HfCs3F8 in I-42m, no. 121 was studied in DFT-r2SCAN, where its magnetic moment equals 1.00 μB/formula unit.
BiLiRb2 in P63/mmc, no. 194 was studied in HSE06+D3, where its net moment equals 0.00 μB/formula unit.